Simulation summary

| crystal | space group | method | electron-phonon coupling λ in r2SCAN |
|---|---|---|---|
| In2Zr5N3 | #166 | linear response in r2SCAN | 0.49 |